{"compound": "TiO(NO₃)₂", "space_group": "P2₁/m, #11", "method": "r²SCAN+rVV10", "cell volume V (20 atoms) [Å³]": 240.2}
{"compound": "Mo3Sb7", "space_group": "Im-3m", "method": "LAK", "volume of the unit cell [Å³]": 931.6, "number of formula units Z": 4, "volume per atom [Å³]": 23.29}
{"compound": "La2IrSi3", "space_group": "Fmmm", "method": "PBE", "cell volume V [Å³]": 1046, "number of atoms in the cell": 48}
{"compound": "AgMgZnAlO4", "space_group": "Pc", "method": "r²SCAN", "volume of the conventional unit cell (Z = 2) [Å³]": 195.5}
{"compound": "W₂S₃Se", "space_group": "P3m1, #156", "method": "PBE+D3(BJ)", "unit cell volume [Å³]": 107.9, "number of atoms in the cell": 6, "volume per atom [Å³]": 17.99}
{"compound": "MgZnO₂", "space_group": "P3m1, #156", "method": "AM05", "cell volume V [Å³]": 48.14, "number of formula units Z": 1, "volume per atom [Å³]": 12.03}
{"compound": "Cs2Na2OIBr", "space_group": "I4mm", "method": "r²SCAN+D3(BJ)-ATM", "volume of the unit cell [Å³]": 446.3, "number of formula units Z": 2}
{"compound": "BaCuIn₆", "space_group": "P4/mmm, #123", "method": "r²SCAN", "unit cell volume [Å³]": 211.7, "number of formula units Z": 1, "volume per atom [Å³]": 26.46}